Co2PtNi2, (110)-cut slab, ca. 7 Å thick, in the ordered crystal's own setting, outermost Pt sites occupied by Mn / DFT-PBEsol / total magnetic moment per atom: 1.38 μB/atom
YOsB2 (Pnma, no. 62) / DFT-r2SCAN / single-crystal elastic constant C44: 173 GPa / single-crystal elastic constant C55: 151 GPa / single-crystal elastic constant C66: 104 GPa
FeSi-type RuSi (P213), electrons / r2SCAN+SOC (remark: The undoped crystal's own electrons and holes change the coefficient by 10 μV/K or more up to 10¹⁹ per cm³ at 300 K, up to 10²¹ at 600 K and up to 10²¹ at 900 K, and the second set's often at heavier doping and lower temperature too. Those values hang on the gap, and on giving electrons and holes the same relaxation time. HSE06 gives these bands a gap of 0.64 eV) / maximum S²σ/τ at 300 K: 62 ×10¹⁰ W/(m K² s) / maximum S²σ/τ at 600 K: 82 ×10¹⁰ W/(m K² s) / maximum S²σ/τ at 900 K: 55 ×10¹⁰ W/(m K² s)
LiSmGe (P-62m, no. 189), (11-21) surface plane, half a layer of Li termination above 2 Ge / DFT-r2SCAN / E_vac − EF: 3.30 eV
CsHgRhF6 (P312, no. 149) / DFT-r2SCAN / conduction-band effective mass: 1.20 m0
LaCeCu2O2Se2 (P4mm) / DFT-r2SCAN / electron DOS effective mass: 1.4 m0 / effective density of states at the conduction band edge at 300 K: 4.3e+19 cm⁻³ / gap to the next-higher conduction band in the same spin channel: 0.07 eV / absolute energy difference between the majority- and minority-spin conduction band edges: 0.39 eV / m*_DOS,h: 12 m0 / valence band effective density of states Nv at 300 K: 1.1e+21 cm⁻³
Ba4Sr4Cu7CoO24 (Cm) / DFT-r2SCAN / partial DOS of Ba 5d states at EF per eV and Ba atom: 0.029 / partial DOS of Sr 4d states at EF per eV and Sr atom: 0.028 / partial DOS of Cu 3d states at EF per eV and Cu atom: 0.36 / partial DOS of Co 3d states at EF per eV and Co atom: 0.31 / partial DOS of O 2p states at EF per eV and O atom: 0.71
HfCo2Ga3 (P6/mmm, no. 191) / DFT-r2SCAN / mean atomic volume: 14.1 Å3/atom
SrPb3Po4 (Pm-3m, no. 221) / TASK / conduction-band effective mass: 0.13 m0
C2H4AgN5O5 (Cc, no. 9) / r2SCAN+rVV10 / hole effective mass along [101]: 23 m0 / hole mass 27° off the c-axis: 26 m0 / effective mass of holes in the b direction: 49 m0
InGa4N2As3 (R3m), at 1.5 GPa / DFT-PBEsol / wavenumber of the lowest-lying optical phonon at the Brillouin zone centre (negative if imaginary): 30.27 cm^-1
C9H10N4S2 (P-1, no. 2), Si on the N site, 2i position, fractional coordinates 0.28, 0.49, 0.97 / r2SCAN+rVV10 with HSE06 band edges / (1+/0) donor level above the valence band: 1.17 eV / donor ionization energy (1+/0): 3.03 eV / acceptor ionization energy (0/1-): 2.41 eV / (0/1-) acceptor level below the conduction band: 1.79 eV
InVF4 (C2/c, no. 15), (31-1) surface plane, F termination above F and F / r2SCAN+U / local magnetic moment of the topmost V atoms: 1.47 μB
Am2O2I (C2/m, no. 12) / DFT-r2SCAN / total spin moment M_spin with spin–orbit coupling (SOC): 12.70 μB per formula unit
CrO(PO4) (Pnma) / r2SCAN+U and HSE06 / optical dielectric constant: 3.54 / ionic contribution to the dielectric constant: 3.54 / index of refraction: 1.88 / optical birefringence: 0.172 / optical reflectivity at photon energies below Eg: 0.093 / electronic polarizability αe: 9.18 Å³ per formula unit
Cd3SnS3Te (R3m, no. 160) / PET-OMAD-S (machine-learned potential) (remark: without LO-TO splitting) / highest optical phonon frequency at Γ: 268 cm^-1